With r2SCAN, we obtain for Co$_3$Li$_2$Na$_3$N$_3$ (space group P-62m) an energy above the convex hull of 0.0 meV/atom, a cohesive energy (E$_{coh}$) of 3.39 eV atom⁻¹ and a crystal density of 3.19 g/cm3.

With r2SCAN, we obtain for MgCu$_2$SiSeS$_3$ (space group Cm) a largest squared electromechanical coupling factor for thickness-shear vibration of 1.6 %, a largest effective transverse piezoelectric coefficient of a clamped film of 0.33 C/m² and a highest piezoelectric harvester figure of merit of 1.4 GPa.

Calculations on Sr$_6$TeSe$_3$S$_2$ (space group C2/m) with r2SCAN+rVV10 yield a Pugh's ductility index (B/G) of 1.52, a longitudinal sound velocity of 4.48 km s⁻¹, a transverse elastic wave velocity v$_t$ of 2.65 km s⁻¹, an average speed of sound of 2.94 km s⁻¹, a Debye characteristic temperature of 280 K and a glass limit of κ$_{lat}$ of 0.56 W/m-K.

Calculations on Al$_4$Nb$_2$Mg (space group I4/mmm) with r2SCAN yield a calculated band-gap energy of 0.00 eV.

Calculations on Ba$_2$H$_2$BrI (space group P4mm) with HSE06 yield a ΔE$_f$ of -1.51 eV atom⁻¹.

Calculations on the N$_{O}$ defect in Al$_4$CO$_4$ (space group Cmc2$_1$) (4a site at (0, 0.2, 0.84)) with r2SCAN with HSE06 band edges yield a no. of unpaired e⁻ (charge +1) of 0.00, a no. of unpaired e⁻ (charge 0) of 1 and a no. of unpaired e⁻ (charge -1) of 0.00.

With HSE06, we obtain for In$_3$CdAsSe$_4$ (space group C222$_1$) a smallest HSE06 direct gap between the first and second conduction bands near the band edge (up to 5 eV) of 1.55 eV.

With r2SCAN, we obtain for Zr$_3$HfGe$_2$ (space group Fmm2) an imaginary part of the dielectric constant due to interband transitions at 3 eV of 16 and an imaginary part of the dielectric constant due to interband transitions at 5 eV of 10.

Calculations on the H$_{i}$ defect in ZrOTe (space group P4/nmm) (at the chemical potential limit most favorable to the defect) with r2SCAN+rVV10 with HSE06 band edges yield a formation energy with the Fermi level at midgap of 1.30 eV.

With r2SCAN+rVV10, we obtain for C$_{12}$H$_{28}$N$_6$NiO$_6$ (space group P-1) a V/N of 7.7 A^3/atom.

With r2SCAN, we obtain for Chevrel-phase Mo$_6$DySe$_8$ an electronic density of states at the Fermi level N(E$_F$) of 0.51 per eV per atom.

With vdW-DF2, we obtain for Pt$_2$V$_2$Se$_7$Te (space group P3m1) (AFM, alternating (10-10) planes) a magnetic moment of 0.00 Bohr magnetons per atom.